| crystal | symmetry | theory | result |
|---|---|---|---|
| RuBi2 | Pnnm | r2SCAN+rVV10 | conventional cell volume 142.3 Å³; number of atoms in the cell 6; volume per atom 23.72 Å³ |
| GeTe2 | Pbcn | HSE12+SOC | conventional cell volume (12 atoms) 369.9 Å³ |
| Sc2NAs | P3m1 | PBEsol | conventional cell volume (Z = 1) 78.66 Å³ |
| Na | Im-3m | PBEsol | conventional cell volume (2 atoms) 72.65 Å³ |
| Mg2TeF2 | I4/mmm | PBEsol | conventional cell volume 152.6 Å³; number of atoms in the cell 10 |
| In7As3Sb4 | R3m | LDA | conventional cell volume (hexagonal axes, 42 atoms) 1314 Å³; volume per atom 31.30 Å³ |
| SmCrO3 | Pnma | r2SCAN+U | conventional cell volume 226.4 Å³; number of formula units Z 4 |
| Sr2HfTiO6 | C2/m | MS2 | conventional cell volume 255.4 Å³; number of formula units Z 2 |
| Ga2In5As2Sb5 | R3m | PBEsol | conventional cell volume (hexagonal axes) 1305 Å³; number of formula units Z 3 |
| Zn2SSe | P6_3mc | PBEsol | conventional cell volume 166.0 Å³; number of formula units Z 2 |
| CdZnTe2 | P3m1 | r²SCAN | conventional cell volume 127.3 Å³; number of formula units Z 1 |
| In5Bi3 | I4/mcm | PBEsol | conventional cell volume (32 atoms) 892.8 Å³ |
| MgZrBi2 | R-3m | PBEsol | conventional cell volume (hexagonal axes) 321.8 Å³; number of atoms in the cell 12 |
| In2Ga2PSb3 | Cm | LDA | conventional cell volume 454.2 Å³; number of formula units Z 2; volume per atom 28.39 Å³ |
| MgIr4 | I4/m | r²SCAN | conventional cell volume (10 atoms) 144.1 Å³; volume per atom 14.41 Å³ |
| ZrS2 | Pca2_1 | PBEsol | conventional cell volume 233.3 Å³; number of formula units Z 4 |
| CdBe2S2Se | R3m | r2SCAN-L | conventional cell volume (hexagonal axes) 334.2 Å³; number of atoms in the cell 18 |
| Mg3Y3Au2Ag | P-62m | PBEsol | conventional cell volume (9 atoms) 200.1 Å³ |
| SrCa2LaRh | P4/mmm | PET-OMat-S (machine-learned potential) | conventional cell volume 185.5 Å³; number of atoms in the cell 5 |
| TaZrTi2O8 | P422 | LAK | conventional cell volume (12 atoms) 126.7 Å³ |
| In7Sb5As2 | R3m | PBE | conventional cell volume (hexagonal axes) 1470 Å³; number of atoms in the cell 42 |
| damiaoite (PtIn2) | - | LDA | conventional cell volume 253.0 Å³; number of formula units Z 4 |
| PbTiO3 | Amm2 | MACE-MPA-0 (machine-learned potential) | conventional cell volume (10 atoms) 131.1 Å³ |
| BiGaSO6 | P312 | r²SCAN | conventional cell volume 101.4 Å³; number of atoms in the cell 9 |
| Ba3MoO6 | C2/m | MACE-MPA-0 (machine-learned potential) | conventional cell volume 352.0 Å³; number of formula units Z 2 |
| tetragonal rutile SnO2 | - | PBEsol | conventional cell volume 72.69 Å³; number of atoms in the cell 6 |
| Hf3TiAl2C2 | P-3m1 | PBEsol | conventional cell volume (16 atoms) 250.2 Å³ |
| AgInS2 | R-3m | LDA | conventional cell volume (hexagonal axes) 225.0 Å³; number of atoms in the cell 12; volume per atom 18.75 Å³ |
| Ni3PtSi8 | Pm-3m | LAK | conventional cell volume (Z = 1) 167.9 Å³ |
| TcRh2 | P6_3/mmc | r²SCAN | conventional cell volume (Z = 2) 83.34 Å³ |
| Na2HfO3 | C2/m | r²SCAN | conventional cell volume 293.5 Å³; number of atoms in the cell 24 |
| Fe2P-type Pd2Ge | - | PBE | conventional cell volume 138.7 Å³; number of formula units Z 3; volume per atom 15.41 Å³ |